Calculated properties

When Fe5Pt (Cmmm) is calculated with r²SCAN (remark: without LO-TO splitting), the highest phonon wavenumber at q = 0 (without LO–TO splitting) is 297 cm⁻¹.
We ran r2SCAN+rVV10 on rock-salt LaS (Fm-3m) (remark: without LO-TO splitting) and found that its highest phonon wavenumber at q = 0 (without LO–TO splitting) is 264 cm⁻¹.
We ran PET-MAD-S 1.6 (machine-learned potential) on Ag2PbCl4 (C2/m) (remark: without LO-TO splitting) and found that its highest phonon wavenumber at q = 0 (without LO–TO splitting) is 224 cm⁻¹.
We ran r2SCAN+U on Cs6Cr2O7 (P21/c) (remark: without LO-TO splitting) and found that its highest phonon wavenumber at q = 0 (without LO–TO splitting) is 786 cm⁻¹.
When Ba3CoN2O (P4/mmm) is calculated with HSE06 (remark: without LO-TO splitting), the highest phonon wavenumber at q = 0 (without LO–TO splitting) is 733 cm⁻¹.
We ran r²SCAN on KAu(NO3)4 (P21/c) (remark: without LO-TO splitting) and found that its highest phonon wavenumber at q = 0 (without LO–TO splitting) is 1613 cm⁻¹.
We ran r2SCAN+rVV10 on BaLaAuSe3 (Cmcm) (remark: without LO-TO splitting) and found that its highest phonon wavenumber at q = 0 (without LO–TO splitting) is 173 cm⁻¹.
We ran MACE-MPA-0 (machine-learned potential) on Zn2NiSi (P63/mmc) (remark: without LO-TO splitting) and found that its highest phonon wavenumber at q = 0 (without LO–TO splitting) is 322 cm⁻¹.